DFT results

crystal & symmetry & theory & result \\
\hline
BaPd2Ga2 intermetallic & I4/mmm & r2SCAN & mean Bader effective charge Q_B of Ba 1.29 e; mean Bader effective charge Q_B of Pd -0.72 e; mean Bader effective charge Q_B of Ga 0.07 e \\
NH4PO2F2 & Pnma & r2SCAN+rVV10 & mean Bader effective charge Q_B of N -1.17 e; mean Bader effective charge Q_B of H 0.51 e; mean Bader effective charge Q_B of P 3.89 e; mean Bader effective charge Q_B of O -1.54 e; mean Bader effective charge Q_B of F -0.84 e \\
rhodium gallium boride (Rh5GaB2) & Immm & r2SCAN & mean Bader effective charge Q_B of Rh -0.18 e; mean Bader effective charge Q_B of Ga 0.52 e; mean Bader effective charge Q_B of B 0.20 e \\
MgF2 (magnesium difluoride) & I41/amd & r2SCAN & mean Bader effective charge Q_B of Mg 1.80 e; mean Bader effective charge Q_B of F -0.90 e \\
Nb3V intermetallic & Fm-3m & r2SCAN & mean Bader effective charge Q_B of Nb -0.09 e; mean Bader effective charge Q_B of V 0.26 e \\
calcium lanthanum magnesium nitride (CaLa2MgN) & P4/mmm & r2SCAN+rVV10 & mean Bader effective charge Q_B of Ca 1.25 e; mean Bader effective charge Q_B of La 0.97 e; mean Bader effective charge Q_B of Mg -1.30 e; mean Bader effective charge Q_B of N -1.90 e \\
sodium protactinium neptunium selenide (Na4PaNp3Se8) & R-3m & r2SCAN+rVV10 & mean Bader effective charge Q_B of Na 0.86 e; mean Bader effective charge Q_B of Pa 1.99 e; mean Bader effective charge Q_B of Np 1.72 e; mean Bader effective charge Q_B of Se -1.32 e \\
LaRh2In5 intermetallic & Immm & r2SCAN & mean Bader effective charge Q_B of La 1.57 e; mean Bader effective charge Q_B of Rh -1.13 e; mean Bader effective charge Q_B of In 0.14 e \\